| compound | space group | method | remark | total spin moment per formula unit [μB] |
|---|---|---|---|---|
| orthorhombic Th2CuB10 | Pbam | DFT-r2SCAN | - | 0.00 |
| orthorhombic RbAuUTe3 | Cmcm | r2SCAN+rVV10 | - | 0.00 |
| triclinic ScTe5 | P-1 | DFT-HSE06 | - | 0.00 |
| V4Cu5O12 | C2/c | DFT-PBEsol | another spin order may be lower | 0.93 |
| rhombohedral SrNiO3 | R-3m | DFT-HSE06 | - | 0.00 |
| Rb2LiCuCl6 | P-3m1 | r2SCAN+rVV10 | - | 0.00 |
| tetragonal MnAl4 | I4/m | DFT-r2SCAN | other calculations of this phase find no net moment | 2.15 |
| tetragonal Al2SbAs | I-42d | vdW-DF-cx | - | 0.00 |
| D022 VPd3 | I4/mmm | DFT-PBEsol | - | 0.32 |
| Lu6NiTl2 | Immm | DFT-r2SCAN | - | 0.00 |
| hexagonal NaY7C4 | P-6m2 | DFT-r2SCAN | the magnetic order is undecided | 0.25 |
| tetragonal CuGa2AsS2 | I-4m2 | HSE06+D3 | - | 0.00 |
| Eu12Rh5Sb | Immm | PBE+U | another spin order may be lower | 87.5 |
| monoclinic Y8Cu3Si3S21 | P2_1 | DFT-r2SCAN | - | 0.00 |
| hexagonal V2MoC3 | P6_3/mmc | DFT-r2SCAN | - | 0.00 |
| monoclinic Bi2PTe3I2Br | Cm | rev-vdW-DF2 | - | 0.00 |
| triclinic KAlSi2S6 | P1 | DFT-r2SCAN | - | 0.00 |
| cubic Mg2IrAl | F-43m | DFT-r2SCAN | - | 0.00 |
| monoclinic Rb2NpCl2F4 | C2/m | r2SCAN+rVV10 | - | 3.00 |
| orthorhombic Ir2CrGaO8 | Immm | DFT-r2SCAN | another spin order may be lower | 0.73 |
| RbRhNpSe3 | P21/m | r2SCAN+rVV10 | - | 0.00 |
| cubic Mn2RhCo | Fm-3m | rSCAN | another spin order may be lower | 8.36 |
| monoclinic CsK2VF6 | P2_1/c | r2SCAN+U | - | 2.0 |
| triclinic Ag2ZnGeTeS3 | P1 | r2SCAN+rVV10 | - | 0.00 |